DFT results

1. Ta<sub>5</sub>N<sub>6</sub>(10-10) (P6<sub>3</sub>/mcm) on a Ba<sub>2</sub>OTe(001) (P4/nmm) substrate: r2SCAN+rVV10 shortest distance across 2.76 Å, interface dipole 1.14 eV
2. Cu<sub>3</sub>Sn(100) (Pmmn) on a FeSe<sub>2</sub>(010) (Pnnm) substrate: r2SCAN+rVV10 shortest distance across 2.32 Å, interface dipole -0.24 eV
3. YH<sub>2</sub>(110) (Fm-3m) on a ZnS(110) (F-43m) substrate: r2SCAN+rVV10 shortest distance across 2.71 Å, interface dipole -2.55 eV
4. Ni<sub>3</sub>Si(111) (Pm-3m) on a MnTe(0001) (P6<sub>3</sub>/mmc) substrate: r2SCAN+rVV10 shortest distance across 2.50 Å, interface dipole -0.08 eV
5. MoO<sub>2</sub>(001) (P4<sub>2</sub>/mnm) on a CaTe(100) (Fm-3m) substrate: r2SCAN+rVV10 shortest distance across 2.20 Å, interface dipole 0.44 eV
6. VIr<sub>3</sub>(110) (Pm-3m) on a PbTiO<sub>3</sub>(100) (P4mm) substrate: r2SCAN+rVV10 shortest distance across 2.09 Å, interface dipole 0.42 eV
7. Nb<sub>2</sub>GaC(10-10) (P6<sub>3</sub>/mmc) on a BaGeF<sub>6</sub>(11-20) (R-3m) substrate: r2SCAN+rVV10 shortest distance across 2.28 Å, interface dipole 0.59 eV
8. PtSe<sub>2</sub>(0001) (P-3m1) on a SiO<sub>2</sub>(101) (P4<sub>1</sub>2<sub>1</sub>2) substrate: r2SCAN+rVV10 shortest distance across 2.11 Å, interface dipole -2.30 eV
9. TaAs<sub>2</sub>(20-1) (C2/m) on a SrN<sub>6</sub>(113) (Fddd) substrate: r2SCAN+rVV10 shortest distance across 2.16 Å, interface dipole 1.21 eV
10. P63/mmc Ti3Al(0001) on Fm-3m SrTe(100): r2SCAN+rVV10 shortest distance across 2.85 Å, interface dipole 1.71 eV
11. ZrIr<sub>3</sub>(110) (Pm-3m) on a Sr<sub>2</sub>In<sub>2</sub>O<sub>5</sub>(100) (Ima2) substrate: r2SCAN+rVV10 shortest distance across 1.92 Å
12. Mo(111) (Im-3m) on a Bi<sub>2</sub>Te<sub>2</sub>Se(0001) (R-3m) substrate: r2SCAN+rVV10 shortest distance across 2.79 Å
13. P4mm PbTiO3(100) on P-43m Cu3NbSe4(100): r2SCAN+rVV10 shortest distance across 1.85 Å
14. Co<sub>2</sub>AlSi<sub>2</sub>(11-20) (P-3m1) on a SiO<sub>2</sub>(001) (P4<sub>1</sub>2<sub>1</sub>2) substrate: r2SCAN+rVV10 shortest distance across 1.73 Å
15. Pm-3m BaMoO3(100) on C2/m Gd3BiO3(100): r2SCAN+rVV10 shortest distance across 2.12 Å, interface dipole 0.35 eV
16. P-3m1 Ag2F(10-10) on P-43m Cu3TaS4(110): r2SCAN+rVV10 shortest distance across 1.93 Å, interface dipole 0.908 eV
17. TaAs<sub>2</sub>(100) (C2/m) on a Ta<sub>2</sub>O<sub>5</sub>(110) (C2/c) substrate, lattice match 2: r2SCAN+rVV10 shortest distance across 2.00 Å, interface dipole 0.373 eV
18. NdSb(100) (Fm-3m) on a KN<sub>3</sub>(112) (I4/mcm) substrate: r2SCAN+rVV10 shortest distance across 2.54 Å, interface dipole 1.89 eV
19. Re(0001) (P6<sub>3</sub>/mmc) on an AgScO<sub>2</sub>(11-20) (R-3m) substrate, lattice match 4: r2SCAN+rVV10 shortest distance across 2.03 Å, interface dipole 1.66 eV
20. TiN(100) (Fm-3m) on a CsHgF<sub>3</sub>(100) (Pm-3m) substrate: r2SCAN+rVV10 shortest distance across 1.77 Å, interface dipole -2.72 eV
21. TaC(100) (Fm-3m) on a RbLaSe<sub>2</sub>(0001) (R-3m) substrate: r2SCAN+rVV10 shortest distance across 3.33 Å, interface dipole 1.26 eV
22. Nb(100) (Im-3m) on a MgCN<sub>2</sub>(01-12) (R-3m) substrate: r2SCAN+rVV10 shortest distance across 2.14 Å, interface dipole 0.911 eV
23. I4/mmm TiH2(112) on C2/m Ga2O3(100): r2SCAN+rVV10 shortest distance across 2.01 Å, interface dipole -0.69 eV
24. ZnSb(100) (Pbca) on a Cu<sub>3</sub>NbS<sub>4</sub>(100) (P-43m) substrate: r2SCAN+rVV10 shortest distance across 2.50 Å